DFT results

La2Co2Si in C2/c / DFT-r2SCAN / reflectivity for light of wavelength 450 nm: 56 % / reflectivity for light of wavelength 550 nm: 59 % / reflectivity for light of wavelength 633 nm: 59 % / reflectivity for light of wavelength 650 nm: 58 %
2H-NbSe$_2$ in P6$_3$/mmc, hexagonal / r2SCAN+rVV10 / reflectivity for light of wavelength 450 nm: 41 % / reflectivity for light of wavelength 550 nm: 35 % / reflectivity for light of wavelength 633 nm: 32 % / reflectivity for light of wavelength 650 nm: 32 %
monoclinic Sr$_3$Pd$_4$Sn$_2$ in C2/m, monoclinic / DFT-r2SCAN / reflectivity for light of wavelength 450 nm: 42 % / reflectivity for light of wavelength 550 nm: 53 % / reflectivity for light of wavelength 633 nm: 59 % / reflectivity for light of wavelength 650 nm: 61 %
orthorhombic Ru$_5$Rh in Amm2, orthorhombic / DFT-r2SCAN / reflectivity for light of wavelength 450 nm: 73 % / reflectivity for light of wavelength 550 nm: 72 % / reflectivity for light of wavelength 633 nm: 69 % / reflectivity for light of wavelength 650 nm: 69 %